## rhombohedral Li3Sc5S8 (R-3m)
r²SCAN results
bulk modulus: 75 GPa

## trigonal InAlWO6 (P-31c), +3% (0001) biaxial strain, out-of-plane dimension fixed
r²SCAN+D3(BJ)-ATM results
lowest optical phonon at the zone centre (negative if imaginary): 92.52 cm⁻¹
mean electronic relative permittivity: 4.721
long-wavelength refractive index (mean over directions): 2.173
birefringence (extraordinary less ordinary index): -0.137

## tetragonal Y8Ti (I4/mmm)
r²SCAN results
log moment slope with log volume: 2.31
hydrostatic bulk modulus: 38.2 GPa

## hexagonal FrZnAs(11-20) surface (P-6m2), slab thickness = 6.4 Å
HSE06 results
surface ionization energy: 3.70 eV

## orthorhombic magnesium tin nitride (MgSnN2) (Pna2_1), point defect Co_Sn
r²SCAN with HSE06 band edges results
unpaired electrons (charge +2): 1
unpaired electrons (charge +1): 0.00
unpaired electrons (charge 0): 5
unpaired electrons (charge -1): 4

## trigonal TiSnGeO6 (P-31c), hole carriers
r²SCAN with spin–orbit coupling results
Seebeck coefficient at 300 K (doping 1e+18 per cm³): 697 μV/K
Seebeck coefficient at 300 K (doping 1e+19 per cm³): 499 μV/K
Seebeck coefficient at 300 K (doping 1e+20 per cm³): 301 μV/K
Seebeck coefficient at 300 K (doping 1e+21 per cm³): 121 μV/K

## benitoite-type BaSnSi3O9, point defect V_Si, defect formation energy minimized over growth conditions
r²SCAN with HSE06 band edges results
formation energy with Fermi level at valence band top (charge +2): 3.05 eV
formation energy with Fermi level at valence band top (charge +1): 4.60 eV
formation energy with Fermi level at valence band top (charge 0): 6.26 eV
formation energy with Fermi level at valence band top (charge -1): 8.79 eV
formation energy with Fermi level at valence band top (charge -2): 11.88 eV
formation energy with Fermi level at valence band top (charge -3): 16.34 eV

## monoclinic GaSi3C3N (Pm)
HSE06 results
calculated widest gap near the Fermi level: 3.597 eV
calculated gap between filled and empty levels: 3.597 eV

## monoclinic Ag2SeF6 (C2/m), conduction-band electrons
HSE06 with spin–orbit coupling results
highest power factor over relaxation time (with a coefficient of at least 100 microvolt per K, 300 K): 15 ×10¹⁰ W/(m K² s)

## cubic ordered Cd0.75Zn0.25O (P-43m), conduction-band electrons
HSE06 with spin–orbit coupling results
Seebeck coefficient at 900 K (doping 1e+18 per cm³): -420 μV/K
Seebeck coefficient at 900 K (doping 1e+19 per cm³): -230 μV/K
Seebeck coefficient at 900 K (doping 1e+20 per cm³): -86 μV/K

## Si21K11.5B6.6Li2.1O58.8 glass
r²SCAN+rVV10 results
remark: a learned potential made the glass; the cells have voids
electronic dielectric constant: 2.16
static dielectric constant: 5.88

## orthorhombic PdAu2In6(001) surface (Immm), slab thickness = 13.7 Å
PBEsol results
density of states within about 0.2 eV of the Fermi level: 0.448 states/eV per atom

## La6MoO12 (R-3), Mg on La's site
r²SCAN with HSE06 band edges results
transition level above valence band (+2/+1): 0.69 eV
transition level below conduction band (+2/+1): 3.03 eV
transition level above valence band (+1/-1): 1.29 eV
transition level below conduction band (+1/-1): 2.43 eV

## tetragonal Sn3Te (P4/mmm)
r²SCAN+rVV10 results
volume: 29.5 Å³ per atom

## LaPtGe2 (Cmcm)
r²SCAN results
superconducting temperature at other mu star (0.10): 1.6 K
superconducting temperature at other mu star (0.16): 0.50 K

## triclinic Te2O3F2 (P-1), point defect V_Te, Wyckoff position 2i (0.12, 0.4, 0.22), at the chemical potential limit that most favours the defect
r²SCAN+rVV10 with HSE06 band edges results
formation energy with Fermi level in mid gap: 3.47 eV

## PbAg2S2 (P-3m1), on the lattice of BaAg2S2
LDA results
lowest optical phonon at the zone centre (negative if imaginary): -44.06 cm⁻¹

## rhombohedral Ba2OsBiO6 (R-3), under uniaxial strain of -1.5% in the [1-100] direction
r²SCAN results
remark: not the ground state; doubtful: the cells may differ in a second way, such as a distortion that only some of them made, so their differences needn't come from the stated change
lowest optical phonon at the zone centre (negative if imaginary): 37.23 cm⁻¹

## orthorhombic ordered BaS0.25Se0.75 (Cmmm), under biaxial strain of -2.4% in the (100) plane
B1WC results
calculated smallest direct gap: 2.803 eV

## cubic TiRhPdCu (F-43m)
r²SCAN results
states at the Fermi level: 0.37 per eV per atom

## tetragonal ordered LiSn0.5Ge0.5S2 (I-42m)
OFR2 results
volume: 19.7 Å³ per atom

## BaMoO4 (P21/m), Co on Mo's site, in the growth that favours it most
r²SCAN with HSE06 band edges results
formation energy with Fermi level at valence band top (charge +1): 1.90 eV
formation energy with Fermi level at valence band top (charge 0): 3.14 eV
formation energy with Fermi level at valence band top (charge -1): 5.70 eV
formation energy with Fermi level at valence band top (charge -2): 9.17 eV
formation energy with Fermi level at valence band top (charge -3): 13.69 eV

## orthorhombic W2Mo (Cmcm)
r²SCAN results
volume: 15.8 Å³ per atom

## Y6BiO12 (R-3)
r²SCAN shifted to the HSE06 gap results
calculated onset above band gap: 0.00 eV
onset of direct absorption at 10 per μm: 1.70 eV
efficiency of an ideal solar cell 0.5 μm thick by direct absorption: 31.4 %